{"compound": "trigonal Ba2TiMnSe6", "space_group": "P-3m1", "method": "PBEsol+DMFT", "remark": "not the ground state", "maximum dynamically screened moment of a d shell in the paramagnetic state [μ_B]": 3.159, "largest instantaneous d-electron local moment [μ_B]": 3.394}
{"compound": "Co2PtSiGe", "space_group": "Amm2", "system": "at 6 GPa", "method": "PBEsol+DMFT", "maximum dynamically screened moment of a d shell in the paramagnetic state [μ_B]": 0.387, "largest instantaneous d-electron local moment [μ_B]": 1.431, "quasiparticle mass enhancement": 1.654}